DFT results

Within r²SCAN, La3TaPd12 (P4/mmm) is found to have a volume-normalised absorption cross-section of a small spherical particle in water over 400–700 nm of 9.1 μm²/μm³ and a volume-normalised absorption cross-section of a small spherical particle in water over 700–1350 nm of 3.1 μm²/μm³.

Within r²SCAN, Sc2V4Si3C3 (C2/c) is found to have a volume-normalised absorption cross-section of a small spherical particle in water over 400–700 nm of 15 μm²/μm³ and a volume-normalised absorption cross-section of a small spherical particle in water over 700–1350 nm of 5.7 μm²/μm³.